Calculated properties

1. Be2GaPN4 [Pmn21]: r2SCAN meta-GGA unit cell volume (Z = 2) 137.1 Å³, volume per atom 8.570 Å³
2. Hf2CuGe4 (hafnium copper germanide) [Cmcm]: r2SCAN meta-GGA unit cell volume 471.0 Å³, number of formula units Z 4